CuMo2O7 in P2/c, No. 13 was studied in r²SCAN+U+rVV10, where its energy of formation equals -1.60 eV/atom. Within r2SCAN, RuP3O9 in C2/c, No. 15 is found to have an energy of formation of -1.99 eV/atom. V3Mo2 in I4/mmm, No. 139 was studied in LDA (remark: doubtful: it includes the strain energy of another functional's geometry), where its energy of formation equals -0.10 eV/atom. CdHg3Zn4Se8 in P3m1, No. 156 was studied in AM05 (remark: doubtful: it includes the strain energy of another functional's geometry), where its energy of formation equals -0.46 eV/atom. HfTiW4 in F-43m, No. 216 was studied in RPA@r²SCAN, where its energy of formation equals -0.01 eV/atom. Bi2Se3O10 in C2/c, No. 15 was studied in r2SCAN, where its energy of formation equals -1.01 eV/atom. Within r2SCAN, Rh3Cu in I4/mmm, No. 139 is found to have an energy of formation of 0.03 eV/atom. Within r²SCAN+rVV10, C10H18O10Sr in P-1 is found to have an energy of formation of -0.84 eV/atom. SrRhAl4 in Pmma, No. 51 was studied in r2SCAN, where its energy of formation equals -0.60 eV/atom. B5N2P2As in I-4m2, No. 119 was studied in PBEsol, where its energy of formation equals -0.19 eV/atom. Within r2SCAN, LaPt2CuAl in I-4m2 is found to have an energy of formation of -0.93 eV/atom. Within r2SCAN, Ni12AlAs3 in P4/mmm, No. 123 is found to have an energy of formation of -0.21 eV/atom. Be3Hg2S3Te2 in I-4m2, No. 119 was studied in PBEsol, where its energy of formation equals -0.41 eV/atom. Within r2SCAN, Ba3Ga2Sn7 in P2/m is found to have an energy of formation of -0.42 eV/atom. Zn8Ga in I4/mmm, No. 139 was studied in r2SCAN, where its energy of formation equals 0.04 eV/atom. Within r2SCAN, TiNb3N6 in P2_1/m, No. 11 is found to have an energy of formation of -1.20 eV/atom.